Calculated properties

r2SCAN+rVV10 gives the (131) surface plane of BiPb2Sr (No. 63) a vacuum work function of 3.53 eV.

r2SCAN+rVV10 predicts that the (310) surface plane of InAc5Te4 (No. 87) has a vacuum work function of 2.89 eV.

DFT (r2SCAN) predicts that the (130) surface plane of Cd5Au4Cs2 (No. 69) has a vacuum work function of 2.87 eV.

DFT (r2SCAN) predicts that the (104) surface plane of Cu3Ti (No. 129) has a vacuum work function of 4.41 eV.

DFT (r2SCAN) predicts that the (100) surface plane of AuCu4Y (No. 216) (terminated by Y over 2 Cu) has a vacuum work function of 2.73 eV.

DFT (r2SCAN) gives the (221) surface plane of Al2PdRh (No. 225) a vacuum work function of 4.53 eV.

HISS gives the (001) surface plane of NiRu4 (No. 71) (6.5 Å thin film) a vacuum work function of 4.24 eV.

DFT (r2SCAN) gives the (11-20) surface of Tb5Ge3C (P63/mcm) a vacuum work function of 3.91 eV.

r2SCAN+D4 gives the (10-11) surface plane of InCu2Ag2 (No. 166) (10.0 Å thin film) a vacuum work function of 4.01 eV.

DFT (r2SCAN) gives the (051) surface plane of Ni2Fe (No. 71) a vacuum work function of 4.56 eV.

DFT (r2SCAN) gives the (111) surface plane of C15 Pt2Y (terminated by 3 Pt over Y) a vacuum work function of 4.86 eV.

DFT (r2SCAN) predicts that the (0001) surface of LaPd2Ga3 (P6/mmm) (ending in 3 Ga over LaPd2) has a vacuum work function of 4.91 eV.

DFT (r2SCAN) gives the (110) surface plane of SnRu2La5 (No. 140) (terminated by Ru over La4Ru2) a vacuum work function of 3.14 eV.

DFT-PBEsol gives the (100) surface plane of BiLaTe (No. 62) (4.0 Å thin film) a vacuum work function of 4.00 eV.

DFT (r2SCAN) gives the (101) surface plane of InAgBaGe2 (No. 119) (terminated by Ag over Ge) a vacuum work function of 4.53 eV.

DFT (r2SCAN) predicts that the (10-11) surface plane of C40 CrSi2 (No. 180) (terminated by a half layer of Si over Si) has a vacuum work function of 4.86 eV. Experimentally, CrSi2 (P6222) has a work function of 3.9 eV (approximate mid-value of reported values).

DFT (r2SCAN) gives the (111) surface plane of Zr3Se (No. 86) a vacuum work function of 3.46 eV.

vdW-DF3-opt1 predicts that the (110) surface plane of Pd4ZrCa3 (No. 123) (12.0 Å thin film) has a vacuum work function of 3.40 eV.

rMS-RPBEl gives the (110) surface of MnFe2CoPt2 (P4mm) (5.6 Å film) a vacuum work function of 4.62 eV.

DFT (r2SCAN) gives the (001) surface of Zr6Zn5Ga (Immm) (ending in Zr2ZnGa over Zr2Zn2) a vacuum work function of 4.31 eV.

DFT (r2SCAN) gives the (101) surface plane of Pd2YB2C (No. 139) (terminated by Pd over B) a vacuum work function of 4.56 eV.

DFT-PBEsol predicts that the (310) surface plane of Ti5Te4 (No. 87) has a vacuum work function of 3.72 eV.

DFT (r2SCAN) predicts that the (210) surface of Mo3In (Pm-3n) has a vacuum work function of 4.30 eV.

DFT (r2SCAN) gives the (301) surface of FeNiAs6 (Pn-3) (no spin) a vacuum work function of 4.83 eV.